DFT results

tetragonal ScTi2Ir9 (P4/mmm, No. 123) | r2SCAN | states at Fermi level with spin-orbit coupling 0.83 per eV per atom | cohesive energy with spin-orbit coupling 6.63 eV/atom
tetragonal Ti2Ni2SnSb (I-42d, No. 122) | r2SCAN | states at Fermi level with spin-orbit coupling 0.59 per eV per atom
Ca3Au8In (R3m) | r2SCAN | states at Fermi level with spin-orbit coupling 0.45 per eV per atom
triclinic Ta3NbAu (P-1, No. 2) | r2SCAN | states at Fermi level with spin-orbit coupling 0.89 per eV per atom
tetragonal Ba2Au3Zn4Sn (P-4m2, No. 115) | r2SCAN | states at Fermi level with spin-orbit coupling 0.51 per eV per atom
orthorhombic TaNb6Sb (Amm2, No. 38) | r2SCAN | states at Fermi level with spin-orbit coupling 0.74 per eV per atom
monoclinic Ba4EuPt3O12 (C2/m, No. 12) | r2SCAN | states at Fermi level with spin-orbit coupling 0.31 per eV per atom
rhombohedral PaH2Cl2 (R-3m, No. 166) | r²SCAN+rVV10 | states at Fermi level with spin-orbit coupling 0.13 per eV per atom
monoclinic Hg2CdSe3 (Cc, No. 9) | r²SCAN+rVV10 | states at Fermi level with spin-orbit coupling 0.00 per eV per atom
tetragonal NiRh2Ir (I4/mmm, No. 139) | r2SCAN | states at Fermi level with spin-orbit coupling 1.10 per eV per atom | cohesive energy with spin-orbit coupling 5.38 eV/atom
CsNpZrTe5 (Pmma) | r²SCAN+rVV10 | states at Fermi level with spin-orbit coupling 0.44 per eV per atom
La2AgAu (Pm) | r2SCAN | states at Fermi level with spin-orbit coupling 0.67 per eV per atom
tetragonal La2AuIn7 (P4mm, No. 99) | r2SCAN | states at Fermi level with spin-orbit coupling 0.27 per eV per atom
triclinic ZnInSn (P-1, No. 2) | r2SCAN | states at Fermi level with spin-orbit coupling 0.36 per eV per atom
orthorhombic U4As3N4 (Amm2, No. 38) | r2SCAN | states at Fermi level with spin-orbit coupling 0.70 per eV per atom
Ba8In2Sn (Immm) | r2SCAN | states at Fermi level with spin-orbit coupling 0.46 per eV per atom